Simulation summary

| formula | space group | method | result |
|---|---|---|---|
| SiH | P-3m1 | r2SCAN+SOC | valence spin splitting 0.00 meV; valence spin splitting coefficient α 0.00 eV Å; conduction spin splitting 0.00 meV; conduction spin splitting coefficient α 0.00 eV Å |
| C14H12InN5O8 | Aea2 | r2SCAN+SOC | valence spin splitting 0.00 meV; conduction spin splitting 0.00 meV |
| MgSn₅Te₆ | C2/m | r2SCAN+SOC | valence spin splitting 0.00 meV; valence spin splitting coefficient α 0.00 eV Å; conduction spin splitting 0.00 meV; conduction spin splitting coefficient α 0.00 eV Å |
| Cs₃Cd₂GeBr₉ | P3̄m1 | r2SCAN+SOC | valence spin splitting 0.00 meV; valence spin splitting coefficient α 0.00 eV Å; conduction spin splitting 0.00 meV; conduction spin splitting coefficient α 0.00 eV Å |